{"formula": "FeH₂Br₅", "sg": "P2₁/m", "xc": "r2SCAN+U+rVV10", "principal component of the electric field gradient at the iron site [×10²¹ V/m²]": -6.89, "asymmetry parameter η of the Fe EFG tensor": 0.66, "principal component of the electric field gradient at the hydrogen site [×10²¹ V/m²]": 1.94, "asymmetry parameter η of the H EFG tensor": 0.01, "size of the H NMR quadrupolar coupling C_Q [MHz]": 0.134, "highest pure quadrupole resonance frequency of hydrogen [MHz]": 0.101}
{"formula": "Li₂SrPbO₄", "sg": "I4̄2m", "xc": "r²SCAN", "principal component of the electric field gradient at the lithium site [×10²¹ V/m²]": 0.37, "asymmetry parameter η of the Li EFG tensor": 0.00, "size of the Li NMR quadrupolar coupling C_Q [MHz]": 0.358, "highest pure quadrupole resonance frequency of lithium [MHz]": 0.179, "principal component of the electric field gradient at the strontium site [×10²¹ V/m²]": 1.14, "asymmetry parameter η of the Sr EFG tensor": 0.00}